First-principles data

compound, symmetry, functional, result
BeScGaS4, "Pnma, no. 62", r2SCANh, unit-cell volume (28 atoms) 544.6 Å³
Cd4HgSe2Te3, "Imm2, no. 44", PET-OMAD-S (machine-learned potential), unit-cell volume 635.4 Å³; number of formula units Z 2; volume per atom 31.77 Å³
C10H6In2F4N4, "C2/m, no. 12", rVV10, unit-cell volume (52 atoms) 644.2 Å³
LaTaO4 (lanthanum tantalate), "Cmmm, no. 65", GGA-PBE, unit-cell volume 179.7 Å³; number of atoms in the cell 12
InBiS2, "C2/m, no. 12", SevenNet-l3i5 (machine-learned potential), unit-cell volume 425.0 Å³; number of formula units Z 4
HfZrTi2As2, I4mm, MACE-MPA-0 (machine-learned potential), unit-cell volume 208.0 Å³; number of formula units Z 2
Rb2CuBeCl6, "Pc, no. 7", r2SCAN+rVV10, unit-cell volume 511.8 Å³; number of formula units Z 2
Bi2O2Te, I4/mmm, r2SCAN+D4, unit-cell volume 201.0 Å³; number of formula units Z 2